With PET-OMat-S (machine-learned potential), we obtain for BiIn4As2 (P1, no. 1) a cell volume V of 418.1 Å³ and a number of atoms in the cell of 14. Calculations on TiHf2Te6 (C2/m, no. 12) with rVV10 yield a cell volume V (18 atoms) of 560.2 Å³. Calculations on cubic perovskite LaAlO3 with r2SCAN+D3(BJ)-ATM+SOC yield a cell volume V of 53.96 Å³ and a number of formula units Z of 1. Calculations on HgAg2Li3At6 (P31m, no. 157) with GGA-PBEsol yield a cell volume V of 450.2 Å³ and a number of atoms in the cell of 12. Calculations on Ga3Pd2Hf2 (C2/m, no. 12) with r²SCAN yield a cell volume V of 233.2 Å³, a number of formula units Z of 2 and a volume per atom of 16.66 Å³. Calculations on SnSi3O8 (P3m1, no. 156) with rigid-ion Morse (force field) yield a cell volume V of 235.6 Å³ and a number of formula units Z of 1. Calculations on CrW2HfN2 (P4mm, no. 99) with DFT-LDA yield a cell volume V of 68.72 Å³ and a number of formula units Z of 1. Calculations on SnMg3O (Pm-3m, no. 221) with r²SCAN yield a cell volume V of 82.08 Å³ and a number of formula units Z of 1. With MACE-MPA-0 (machine-learned potential), we obtain for FeRbSe2 (C2/c, no. 15) a cell volume V of 460.5 Å³ and a number of formula units Z of 4. With BLYP, we obtain for zinc-blende boron monophosphide (F-43m, no. 216) a cell volume V of 97.57 Å³ and a number of formula units Z of 4. Calculations on In9Ba19N9 (C2/m, no. 12) with r2SCAN+rVV10 yield a cell volume V (148 atoms) of 4524 Å³. With rVV10, we obtain for Sn2HfSSe5 (P3m1, no. 156) a cell volume V (Z = 1) of 236.3 Å³ and a volume per atom of 26.26 Å³. With r²SCAN, we obtain for Sn2Sb12P7 (P-3, no. 147) a cell volume V (Z = 2) of 1252 Å³. Calculations on BaSr3Au4Sb4 (C2/m) with HSE yield a cell volume V of 696.3 Å³ and a number of atoms in the cell of 24. With r²SCAN, we obtain for WPd2NiGe2 (P-4m2) a cell volume V (6 atoms) of 89.39 Å³. With r2SCAN+rVV10, we obtain for Co2SbTe (P-6m2, no. 187) a cell volume V of 72.20 Å³ and a number of formula units Z of 1. With DFT-LDA, we obtain for LaAgSTe (P21/c) a cell volume V (Z = 4) of 384.4 Å³ and a volume per atom of 24.03 Å³. Calculations on chalcopyrite MgSiP2 (I-42d) with vdW-DF-cx yield a cell volume V of 334.1 Å³, a number of atoms in the cell of 16 and a volume per atom of 20.88 Å³. Calculations on MoCs2O2Cl4 (Imm2, no. 44) with GGA-PBE yield a cell volume V of 557.5 Å³ and a number of formula units Z of 2. With r²SCAN, we obtain for Ni2MnNb (I4/mmm, no. 139) a cell volume V of 101.9 Å³, a number of atoms in the cell of 8 and a volume per atom of 12.74 Å³. With PET-OMat-S (machine-learned potential), we obtain for Fe3GeAl2 (P4/mmm, no. 123) a cell volume V (6 atoms) of 71.17 Å³. With PET-OMat-S (machine-learned potential), we obtain for SnAgN (P6_3mc, no. 186) a cell volume V (Z = 2) of 101.6 Å³. Calculations on Mn4Co4Rh4SnSb3 (Cmmm) with r²SCAN yield a cell volume V (32 atoms) of 465.9 Å³. Calculations on KPbBrF2 (I4mm) with r2SCAN+rVV10 yield a cell volume V (10 atoms) of 218.5 Å³ and a volume per atom of 21.85 Å³. With rVV10, we obtain for TaNbSn (I4mm) a cell volume V of 118.2 Å³ and a number of atoms in the cell of 6. Calculations on Rb2NaTmCl6 (Fm-3m) with r2SCAN0 yield a cell volume V of 1170 Å³ and a number of atoms in the cell of 40. Calculations on Y2Ba2S5 (P2_1/m, no. 11) with r²SCAN yield a cell volume V (36 atoms) of 994.0 Å³. With r2SCAN+rVV10, we obtain for Ag3Ge2Si3P6 (I-43m, no. 217) a cell volume V of 1054 Å³ and a number of formula units Z of 4. Calculations on barium zirconium borate (R-3, no. 148) with r2SCAN+rVV10 yield a cell volume V (hexagonal axes, Z = 3) of 388.5 Å³. With GFN1-xTB (tight binding), we obtain for VTiCN (R3m) a cell volume V (hexagonal axes, 12 atoms) of 104.9 Å³. With r²SCAN, we obtain for IrHfSi5 (P4/mmm, no. 123) a cell volume V of 108.1 Å³ and a number of formula units Z of 1. Calculations on Pb5SnFe6 (Imm2, no. 44) with r²SCAN yield a cell volume V of 484.1 Å³, a number of formula units Z of 2 and a volume per atom of 20.17 Å³.